Calculations on Li3NbO4 (lithium orthoniobate) in I4/mmm, No. 139 with hybrid DFT (HSE06) yield a unit-cell volume (Z = 2) of 142.2 Å³.
With MS0, we obtain for Zn2Cd2S3Te in P3m1, No. 156 a unit-cell volume of 197.2 Å³ and a number of formula units Z of 1.
Calculations on Co5Pd2Pt2 in C2/m, No. 12 with DFT-PBEsol yield a unit-cell volume of 225.3 Å³ and a number of atoms in the cell of 18.
With MACE-MPA-0 (machine-learned potential), we obtain for ordered Cu2HgSi0.5Ge0.5S2Se2 in P1, No. 1 a unit-cell volume (16 atoms) of 350.7 Å³.
With DFT (r2SCAN), we obtain for Nb2FeSi2 in P4/mbm a unit-cell volume of 147.3 Å³ and a number of formula units Z of 2.
Calculations on SrSnTe2 in R-3m with DFT (LDA) yield a unit-cell volume (hexagonal axes) of 401.0 Å³ and a number of formula units Z of 3.
Calculations on Nb6AlGaC2 in Amm2 with DFT-PBEsol yield a unit-cell volume of 293.2 Å³ and a number of formula units Z of 2.
With hybrid DFT (HSE06), we obtain for BeCd3Se4 in I-42m, No. 121 a unit-cell volume (16 atoms) of 405.9 Å³ and a volume per atom of 25.37 Å³.
With rigid-ion Morse (force field), we obtain for Zn5Mg3O8 in Pm, No. 6 a unit-cell volume of 197.1 Å³ and a number of formula units Z of 1.
Calculations on beta-manganese dioxide with DFT (r2SCAN) yield a unit-cell volume (Z = 2) of 54.97 Å³.
With DFT (r2SCAN), we obtain for PuBi (plutonium monobismuthide) in Fm-3m, No. 225 (remark: not the ground state) a unit-cell volume (Z = 4) of 270.9 Å³.
Calculations on TmB12C2 in Imma, No. 74 with DFT (r2SCAN) yield a unit-cell volume (60 atoms) of 447.0 Å³.
Calculations on Mn2O3 in R-3 with SevenNet-l3i5 (machine-learned potential) yield a unit-cell volume (hexagonal axes, Z = 48) of 2512 Å³.
Calculations on Zn2Cd3S4Te in I-4m2 with Stillinger-Weber (force field) yield a unit-cell volume of 484.2 Å³ and a number of formula units Z of 2.
With DFT (r2SCAN), we obtain for Yb2La2Sb3 in I4/mmm, No. 139 a unit-cell volume (Z = 4) of 917.8 Å³ and a volume per atom of 32.78 Å³.
Calculations on ordered Mg0.5Zn0.5PbTe2 in Cm, No. 8 with DFT-PBE yield a unit-cell volume of 557.6 Å³ and a number of atoms in the cell of 16.
With DFT-PBEsol, we obtain for Ti2WNbC4 in R3m, No. 160 a unit-cell volume (hexagonal axes, 24 atoms) of 246.2 Å³ and a volume per atom of 10.26 Å³.
Calculations on Ni2AcSb2 in P4/nmm, No. 129 with DFT (r2SCAN) yield a unit-cell volume of 212.2 Å³ and a number of atoms in the cell of 10.
Calculations on NiAg3 in P4/nmm with PET-OMat-S (machine-learned potential) yield a unit-cell volume (Z = 2) of 127.9 Å³ and a volume per atom of 15.99 Å³.
With MACE-MPA-0 (machine-learned potential), we obtain for SnPd3 in Fm-3m, No. 225 a unit-cell volume of 264.9 Å³ and a number of formula units Z of 4.
With DFT (r2SCAN), we obtain for Zn2AuBaGe in I4mm, No. 107 a unit-cell volume of 219.8 Å³ and a number of formula units Z of 2.
Calculations on ThLaS3 in R3c, No. 161 with r2SCAN+rVV10 yield a unit-cell volume (hexagonal axes, 30 atoms) of 857.4 Å³.
Calculations on Mg2ZnO3 in Cmc21 with DFT (r2SCAN) yield a unit-cell volume of 283.3 Å³ and a number of atoms in the cell of 24.
Calculations on ScSe4 in P4/mcc with OFR2 yield a unit-cell volume of 234.0 Å³ and a number of formula units Z of 2.
Calculations on alpha-VIr in Cmmm with DFT (r2SCAN) yield a unit-cell volume of 109.0 Å³ and a number of atoms in the cell of 8.
Calculations on AlGa3In2Sb3As3 in Cm, No. 8 with DFT (r2SCAN) yield a unit-cell volume (Z = 2) of 661.8 Å³ and a volume per atom of 27.58 Å³.
Calculations on Nd2SiO5 in P21/c with DFT (r2SCAN) yield a unit-cell volume (Z = 4) of 442.9 Å³.
With DFT (r2SCAN), we obtain for ZnLaSi in F222, No. 22 a unit-cell volume of 536.8 Å³ and a number of formula units Z of 8.
Calculations on RbKH2 in P4/mmm, No. 123 with PET-OMAD-S (machine-learned potential) yield a unit-cell volume of 96.66 Å³, a number of formula units Z of 1 and a volume per atom of 24.17 Å³.
With PET-OMAD-S (machine-learned potential), we obtain for PdCs2Te2 in C2/m, No. 12 a unit-cell volume of 371.1 Å³ and a number of formula units Z of 2.
With DFT (LDA), we obtain for ScY3O in Pm-3m, No. 221 a unit-cell volume (Z = 1) of 106.6 Å³.
With DFT (r2SCAN), we obtain for Al2Au2La in P4/nmm, No. 129 a unit-cell volume (10 atoms) of 208.0 Å³.